Calculated properties

K₂Zr(BO₃)₂ (No. 166), K-on-Zr antisite defect (KZr) by DD-RSH-CAM => ε(−2/−3) − Ev 3.25 eV, Ec − ε(−2/−3) 4.35 eV
Ruddlesden-Popper SrLa₂Al₂O₇, H interstitial (Hᵢ) by r2SCAN with HSE06 band edges => ε(+1/−1) − Ev 2.96 eV, Ec − ε(+1/−1) 1.42 eV
arsenic(III) selenide (As₂Se₃) (No. 2), Sn atom occupying an As lattice site (SnAs), site 2i at 0.06 0.13 0.16 by r2SCAN+rVV10 with HSE06 band edges => acceptor ionization energy (0/−1) 0.54 eV, Ec − ε(0/−1) 1.36 eV
zinc blende SiGe, B–vacancy complex (BGe–VSi), an ordered alloy by hybrid DFT (HSE06) (remark: at or just beyond a band edge in HSE06) => ε(−2/−3) − Ev 1.10 eV, Ec − ε(−2/−3) 0.00 eV